DFT results

When In2SnI4 [No. 65] is calculated with r²SCAN+rVV10, the formation energy is -0.46 eV per atom.
When BaCu4As2 [No. 166] is calculated with r²SCAN+rVV10, the formation energy is -0.41 eV per atom.
When RbV2HS2 [No. 123] is calculated with HSE, the volume is 18.6 Å³ per atom.
We ran GGA-PBE on a neutral Ga-on-As antisite (GaAs) (next to 1 Al and 3 Ga) in CuPt-ordered GaAlAs2 [No. 160] (64-atom cell, from the pure elements) (remark: doubtful) and found that its formation energy is 2.34 eV.
When ScIn2I7 [No. 1] is calculated with r²SCAN+rVV10, the formation energy is -0.82 eV per atom.
We ran DFT-LDA on a sheet of TaS2 (two layers, turned 180°, S over Ta) and found that its density of states within about 0.2 eV of the Fermi level is 0.758 states/eV per atom.
When 1T'''-MoS2 is calculated with r²SCAN+rVV10, the lowest optical vibration is -59 cm⁻¹ and the highest vibration at Γ, with the longitudinal shift is 469 cm⁻¹.
We ran r²SCAN on CePd2P2 [No. 139] and found that its density is 8.03 g/cm³, its cohesive energy is 4.85 eV/atom and its states at Fermi level is 0.37 per eV per atom.
When Co2FeO4 [Imma] is calculated with r²SCAN, the density is 5.76 g/cm³, the energy above competing phases is 46 meV/atom and the cohesive energy is 5.05 eV/atom.
We ran HSE06@PBE on Zn2SSe [No. 156] (-0.5% biaxial strain in the (0001) plane) and found that its calculated smallest direct gap is 2.645 eV.
When Mo2P3 [No. 194] is calculated with r²SCAN, the volume is 15.8 Å³ per atom.
We ran r²SCAN on Rh2O3(II) (temperature: 300) and found that its lattice thermal conductivity in its best direction at 300 K by the Boltzmann equation in r2SCAN is 51.06 W/(m K), its mean lattice thermal conductivity with one isotope of each element at 300 K by the Boltzmann equation in r2SCAN is 48.20 W/(m K), its share of the heat-carrying phonons' scattering that is by four-phonon collisions at 300 K by the Boltzmann equation in r2SCAN is 2 % and its free path beyond which half of the heat is carried at 300 K by the Boltzmann equation in r2SCAN is 121.1 nm.